Computed values

According to LDA, MgAuZn2 (I4/mmm) has a conventional cell volume of 118.8 Å³ and a number of atoms in the cell of 8.
According to r²SCAN, scandium disilicide (I41/amd, No. 141) has a volume of the conventional unit cell of 405.1 Å³ and a number of atoms in the cell of 24.
According to BEEF-vdW, hexagonal Ni3Sn has a cell volume (8 atoms) of 105.5 Å³.
According to r²SCAN, CoIrSb6 (C2/m) has a unit-cell volume of 778.6 Å³, a number of formula units Z of 4 and a volume per atom of 24.33 Å³.
According to GGA-PBEsol, CsSrBiBr6 (P312, No. 149) has a conventional cell volume (9 atoms) of 393.2 Å³.
At the SevenNet-0 (machine-learned potential) level, Ta8Nb2MnMo (I4/mmm, No. 139) shows a cell volume V of 418.9 Å³ and a number of formula units Z of 2.
According to r2SCANh, ZnGa2GeN4 (I-42m, No. 121) has a unit cell volume of 180.2 Å³ and a number of atoms in the cell of 16.
According to PET-OMat-S (machine-learned potential), TaCrC2 (P4/mmm, No. 123) has a conventional cell volume (Z = 1) of 41.10 Å³.
According to MACE-MPA-0 (machine-learned potential), LuC3O6H3 (R3m, No. 160) has a unit cell volume (hexagonal axes, 39 atoms) of 364.9 Å³.
According to WC, niobium monoarsenide (P63mc, No. 186) has a volume of the conventional unit cell (Z = 2) of 79.57 Å³.
At the HSEsol level, BaSr2LaIn4 (I4/mmm, No. 139) shows a cell volume (32 atoms) of 1053 Å³.
According to PET-OMAD-S (machine-learned potential), orthorhombic platinum monosilicide (Pnma, No. 62) has a volume of the conventional unit cell (Z = 4) of 118.9 Å³.
According to HSE06, Mn2Au4Zn3 (C2/m) has a volume of the unit cell of 295.0 Å³, a number of formula units Z of 2 and a volume per atom of 16.39 Å³.
According to AM05, SrPdPb3 (I4mm, No. 107) has a cell volume of 290.5 Å³ and a number of formula units Z of 2.
According to r²SCAN, CaAuInGa (Cmc21) has a cell volume V of 346.5 Å³, a number of atoms in the cell of 16 and a volume per atom of 21.65 Å³.
According to optPBE-vdW, LaTi2CoIr (Cmcm, No. 63) has a unit cell volume of 382.4 Å³, a number of formula units Z of 4 and a volume per atom of 19.12 Å³.
According to r2SCAN+rVV10, Ba3Te2Se (Immm, No. 71) has a volume of the unit cell of 489.1 Å³ and a number of atoms in the cell of 12.
At the r2SCAN+rVV10 level, ScCr2As2 (Cmcm, No. 63) shows a conventional cell volume of 343.0 Å³ and a number of atoms in the cell of 20.
According to r2SCAN+SOC, CsWBr6 (R-3m) has a volume of the conventional unit cell (hexagonal axes) of 843.0 Å³ and a number of formula units Z of 3.
According to r²SCAN, Na6Al2As3P (Cm, No. 8) has a unit cell volume of 567.0 Å³ and a number of atoms in the cell of 24.
According to GFN1-xTB (tight binding), Co8GeSi7 (R3, No. 146) has a unit-cell volume (hexagonal axes) of 554.8 Å³ and a number of atoms in the cell of 48.
According to r2SCAN+rVV10, Hg3Cd8MoAsTe8Se3 (P1, No. 1) has a unit cell volume (24 atoms) of 771.4 Å³ and a volume per atom of 32.14 Å³.
According to r2SCAN+rVV10, Ta2O5 (Cmmm) has a conventional cell volume (Z = 2) of 192.1 Å³.
At the rev-vdW-DF2 level, Pb2Sn6Se7S (Cm) shows a unit-cell volume of 867.3 Å³ and a number of formula units Z of 2.
At the PET-OMat-S (machine-learned potential) level, CdSnAs2 (P-4m2) shows a unit cell volume of 118.3 Å³, a number of formula units Z of 1 and a volume per atom of 29.57 Å³.
According to r2SCAN+rVV10, MgGe2As2Se2 (P-3m1, No. 164) has a unit-cell volume of 167.0 Å³ and a number of formula units Z of 1.
According to LDA+U, lithium metavanadate (R-3, No. 148) has a volume of the conventional unit cell (hexagonal axes) of 279.5 Å³, a number of formula units Z of 6 and a volume per atom of 9.318 Å³.
According to r²SCAN, GaSi (F-43m, No. 216) has a volume of the conventional unit cell (8 atoms) of 175.6 Å³.
According to GGA-PBE, Zr3V2Si3 (Cmcm, No. 63) has a cell volume of 543.7 Å³ and a number of formula units Z of 4.
At the r²SCAN level, scandium(III) oxide (Pna21, No. 33) shows a unit cell volume of 492.8 Å³ and a number of atoms in the cell of 40.
According to HSE12, La6Bi3PSe2 (C2/m, No. 12) has a unit-cell volume of 768.4 Å³, a number of atoms in the cell of 24 and a volume per atom of 32.02 Å³.
According to r2SCAN+rVV10, B3 magnesium selenide has a conventional cell volume (8 atoms) of 208.3 Å³.